[r²SCAN] ZnSc8Hf7N16 in R-3m: total moment μ_tot = 0.00 μB per formula unit
[r²SCAN] Pu4Se3S in Pm-3m (remark: another spin order may be lower): total moment μ_tot = 23.05 μB per formula unit
[r²SCAN] fct PtCo: total moment μ_tot = 2.44 μB per formula unit
[r²SCAN] MoMgO4 in Cmcm: total moment μ_tot = 0.00 μB per formula unit
[r²SCAN] SrWTeO6 in P-421m: total moment μ_tot = 0.00 μB per formula unit
[DD-r2SCANH] MoRb2OCl5 in I4mm (remark: other calculations of this phase find no net moment): total moment μ_tot = 1.00 μB per formula unit
[HSE] ScMgPtIn in F-43m: total moment μ_tot = 0.00 μB per formula unit
[r²SCAN] VAuBa2O6 in I4/mmm: total moment μ_tot = 0.06 μB per formula unit
[GGA-PBEsol] Ti3RhMnCo in I4/mmm (remark: another spin order may be lower): total moment μ_tot = 0.67 μB per formula unit
[GGA-PBE] Cr3Mn3Ge2 in P-6m2 (remark: another spin order may be lower): total moment μ_tot = 4.02 μB per formula unit
[HSE] AsP7 in P3m1: total moment μ_tot = 0.00 μB per formula unit
[r²SCAN] L12 Cu3Fe (remark: not the ground state): total moment μ_tot = 3.05 μB per formula unit
[r2SCANh] Bi2LaO4Cl in P4/mmm: total moment μ_tot = 0.00 μB per formula unit
[r²SCAN] BiCo13La6 in I4/mcm: total moment μ_tot = 20.22 μB per formula unit
[r2SCAN+U] UNiBa2O6 in Fm-3m (remark: the magnetic order is undecided): total moment μ_tot = 2.0 μB per formula unit
[v2-sregTM] Fe2AlGa3O8 in R-3m (remark: not the ground state): total moment μ_tot = 8.00 μB per formula unit
[r²SCAN] YInSe2 in R-3m: total moment μ_tot = 0.00 μB per formula unit
[r2SCAN+U+rVV10] MnLiI3 in C2/m: total moment μ_tot = 0.00 μB per formula unit
[r²SCAN] Dy6TlS4 in C2/m (remark: 4f moments left out): total moment μ_tot = 0.00 μB per formula unit
[r²SCAN] RuLi2O3 in C2/m (remark: the magnetic order is undecided): total moment μ_tot = 0.00 μB per formula unit
[GGA-PBE] CuMnO2 in P4/mmm: total moment μ_tot = 0.00 μB per formula unit
[GGA-PBEsol] L12 Pt3Ni (remark: not the ground state; doubtful): total moment μ_tot = 1.29 μB per formula unit
[GGA-PBEsol] AlIr4Mg3 in Im-3m: total moment μ_tot = 0.00 μB per formula unit
[r²SCAN] La2Co14Zn3 in R3m: total moment μ_tot = 22.38 μB per formula unit
[r²SCAN] IrRuMgBa3O9 in P-3m1: total moment μ_tot = 0.00 μB per formula unit
[optB88-vdW] coulsonite (V2FeO4): total moment μ_tot = 0.00 μB per formula unit
[r2SCAN+U] Ti6V8O28BP in P1: total moment μ_tot = 0.00 μB per formula unit
[v2-sregTM] VGaO3 in P63/mmc: total moment μ_tot = 1.99 μB per formula unit
[r²SCAN] V6C5 in P3112: total moment μ_tot = 0.00 μB per formula unit
[r²SCAN] AlFe3Ti2 in P4/mmm: total moment μ_tot = 0.00 μB per formula unit
[r²SCAN] Ni3InSn4Sb in P3m1: total moment μ_tot = 0.00 μB per formula unit
[r²SCAN] Pd5K2Se6 in R-3m: total moment μ_tot = 0.00 μB per formula unit